compound	space group	case	measured	functional	remark	result
ZrMn4Al	F-43m	-	-	r²SCAN	-	ε2^inter(3 eV) 15; ε2^inter(5 eV) 8.5
ZnSiP	Cm	-	-	r²SCAN+rVV10	-	volume-normalised absorption cross-section of a small spherical particle in water over 400–700 nm 2.7 μm²/μm³; volume-normalised absorption cross-section of a small spherical particle in water over 700–1350 nm 0.50 μm²/μm³
hcp Pd	P63/mmc	-	Pd (fcc, Fm-3m): Curie-Weiss temperature = -228 K (from high-temperature Curie-Weiss fit)	r²SCAN	-	Curie point temperature 441 K; mean-field ordering temperature 521 K; Weiss temperature 521 K; magnon bandwidth W 880 meV
Ag3Y2CsS5	#63	-	-	r²SCAN	-	energy above hull (E_hull) 0.0 meV atom⁻¹; E_coh 4.35 eV atom⁻¹; ρ 5.04 g/cm³
ZrSmF7	#4	-	-	r²SCAN	-	ΔHf -4.2 eV atom⁻¹
MnMg3O4	#12	neutral missing O atom, under oxygen-rich conditions	-	r²SCAN+U	-	defect formation energy 6.6 eV
PtLa6N4	#63	-	-	r²SCAN	-	cohesive energy with SOC 5.64 eV atom⁻¹
K2PtPu3O12	P1	-	-	r²SCAN	-	Pu spin moment magnitude (with SOC) 1.74 Bohr magnetons; net spin magnetisation including spin-orbit coupling 1.87 μB per formula unit
La3TeS2	#164	-	-	r²SCAN	-	lattice parameter a 4.290 angstrom; length of lattice vector c 10.63 angstrom; ρ 5.962 g/cm³; mean distance to the closest neighbouring atom 2.993 angstrom
Sr3TeSe2	#164	-	-	r²SCAN+rVV10	-	mean Sr on-site force constant 73 N/m; mean Te on-site force constant 77 N/m; mean Se on-site force constant 69 N/m
Mo3Te4 (10-11)/AlGaN2 (010) [wurtzite (10-10)] junction	-	-	-	r²SCAN+rVV10	this method failed a lab check: work of separation	interfacial work of separation 0.64 J/m^2
CeHTe	#194	-	-	HSE06	-	calculated E_gap 2.6 eV
UAuNaS3	#63	-	-	r²SCAN	-	magnetic moment 0.0 μ_B/atom
Bi2Sr2O5	#14	temperature: 300 K	-	r²SCAN	-	heat-carrier mean free path (median) 12 nm; κ-weighted median phonon speed 1.9 km s⁻¹; median phonon scattering time for heat-carrying modes 5.7 ps
KC3O4N5	#14	-	-	r²SCAN	-	band-gap shift per unit pressure -74.2 meV/GPa; calculated change in band gap per unit volumetric strain 0.84 eV; calculated hydrostatic deformation potential of the lowest direct gap (dE/d ln V) 0.57 eV; bulk modulus 11.3 GPa
Gd2MoO12Se3	#2	-	-	HSE06	-	calculated direct band gap 4.27 eV